Simulation summary

formula; symmetry; case; theory; result
Cs4Ca4SbPAs2; I4mm; -; DFT-r2SCAN; mean electron effective mass 0.55 m_e
Rb2CaBe2S4; C2/m; -; DFT-r2SCAN; "electron density of states mass 1.1 m_e; effective density of conduction states at 300 K 2.9e+19 per cm³; distance to the next conduction band 0.24 eV; hole mass 1.1 m_e; hole density of states mass 3.3 m_e; effective density of valence states at 300 K 1.5e+20 per cm³"
RuSmAsO; P4/nmm, No. 129; -; DFT-r2SCAN; "electrons per atom (filled shells, As 4p) 3.5; band centre from the Fermi level (filled shells, As 4p) -3.97 eV; electrons per atom (filled shells, O 2p) 4.8; band centre from the Fermi level (filled shells, O 2p) -4.23 eV"
Zr₂SiSe₆; P2₁/c, No. 14; -; r²SCAN+rVV10; volume 26.0 Å³/atom
ordered Ga₀.₅Al₀.₅N; P4/mmm, No. 123; -2% isotropic strain within the (100) plane; PBEsol+D3(BJ); volume 8.4 Å³/atom
zinc-blende GeSi; F-43m; Co on Ge's site, in the growth that favours it most; r²SCAN with HSE06 band edges; "formation energy with Fermi level at valence band top (charge +1) 2.80 eV; formation energy with Fermi level at valence band top (charge 0) 2.83 eV; formation energy with Fermi level at valence band top (charge -1) 3.28 eV; formation energy with Fermi level at valence band top (charge -2) 4.32 eV; formation energy with Fermi level at valence band top (charge -3) 5.90 eV"
thallium fluoride; Pbcm, No. 57; (2 0 1) facet, outermost layer Tl, subsurface F, Tl and F, from the bulk band edges; DFT-HSE06; surface ionization energy 6.14 eV
FeNbY₂Si₂; P-4m2, No. 115; -; DFT-r2SCAN; "magnetisation 0.21 T; spin polarisation at Fermi level 13 %"
Ti3TaC3; Cmcm; +1.6% biaxial strain in the (010) plane; DFT-HSE06; volume 11.7 Å³/atom
PdLiRbF₆; P312, No. 149; -; r²SCAN shifted to the HSE06 gap; "onset of direct absorption at 1 per μm 4.64 eV; calculated onset above band gap 0.04 eV; onset of direct absorption at 10 per μm 4.75 eV; direct absorption at 589 nm 0.00 per μm; efficiency of an ideal solar cell 0.5 μm thick by direct absorption 0.0 %"
In₃Pd₄Hf₂; P-3m1, No. 164; -; DFT-r2SCAN; "states at the Fermi level per eV per atom of its element (Hf 5d) 0.97; states at the Fermi level per eV per atom of its element (Pd 4d) 0.27; states at the Fermi level per eV per atom of its element (In 5s) 0.054; states at the Fermi level per eV per atom of its element (In 5p) 0.29"
Li₂CoMnP₂O₈; P2₁/m, No. 11; -; r²SCAN+U; "mean spins with what they induce (Co) 3 μB; mean spins with what they induce (Mn) 5 μB"